DFT results

r2SCAN meta-GGA gives Sc3Mg3Zn2 (space group R3m, no. 160) a NN Sc–Zn separation of 2.94 Å, a NN Mg–Mg separation of 2.95 Å and a NN Sc–Mg separation of 2.96 Å.
r²SCAN+D3(BJ) gives Rb4TeHI (space group I4mm, no. 107) (remark: doubtful: it includes the strain energy of another functional's geometry) an enthalpy of formation of -1.16 eV/atom.
r2SCAN meta-GGA predicts that Ca3Zn2Ga9 (space group Immm, no. 71) has a DOS at the Fermi level of 0.31 per eV per atom.
r2SCAN meta-GGA gives (Al2O3)0.566(B2O3)0.204(SiO2)0.23 glass (remark: a learned potential made the glass) a static relative permittivity εr of 6.710.